Compound & Symmetry & System & Functional & V/N [A^3/atom] \\
\hline
orthorhombic LaScO2Se & Cmcm & +1.2% uniaxial strain parallel to [100] & GGA-PBEsol & 17.6 \\